Crystal  Symmetry  Case  Method  Remark  Result
Ca3GeN3  R-3  -  DFT (r2SCAN)  without LO-TO splitting  highest-frequency Γ mode without LO–TO splitting 652 cm-1
K₃Tm(PO₄)₂  No. 11  -  DFT (r2SCAN)  4f levels left out  energy above the ground-state hull 0.0 meV atom⁻¹; ρ 4.14 g cm⁻³
C30H30Er2N2O16  P-1  -  r²SCAN+rVV10  -  bulk modulus B0 24 GPa
barium titanium oxide BaTiO₃  No. 11  -  DFT (r2SCAN)  -  mean vibrational wavenumber of the Ba sublattice 98 cm-1; mean vibrational wavenumber of the Ti sublattice 364 cm-1; mean vibrational wavenumber of the O sublattice 402 cm-1
ruthenium silicide RuSi₂  No. 64  -  DFT (r2SCAN)  -  energy above the ground-state hull 0.0 meV atom⁻¹; crystal binding energy relative to isolated atoms 5.78 eV atom⁻¹; ρ 6.25 g cm⁻³
ordered BaSe₀.₈S₀.₂  No. 71  Fe_Ba defect, lattice site 4i, frac. coords [0, 0, 0.4]  r²SCAN+rVV10 with HSE06 band edges  -  (4+/+) thermodynamic transition level above the valence band edge 0.14 eV; (4+/+) thermodynamic transition level below the conduction band edge 2.70 eV; (+/0) thermodynamic transition level above the valence band edge 0.90 eV; (+/0) thermodynamic transition level below the conduction band edge 1.94 eV; (0/−) thermodynamic transition level above the valence band edge 2.52 eV; (0/−) thermodynamic transition level below the conduction band edge 0.32 eV
Hf2O  Pnnm  -  DFT (r2SCAN)  -  unscreened Drude plasma energy 3.17 eV; unscreened plasma energy (minimum over polarisation directions) 2.45 eV; ħω of the lowest plasmon 15.00 eV; αs (opaque sample) 52 %; visible light transmittance of a 10 nm film 33 %; spectral width of the indefinite-permittivity range 0.00 eV
hafnium chloride HfCl₄  No. 13  S_Cl defect  the study of a defect (r²SCAN+rVV10, against HSE06's band edges)  -  defect formation energy at mid-gap under the most favorable growth conditions 1.04 eV